Calculated properties

Q: What does r²SCAN give for AgCu₄F₈ (C2/m, no. 12)?
A: The D_calc is 4.45 g/cm^3.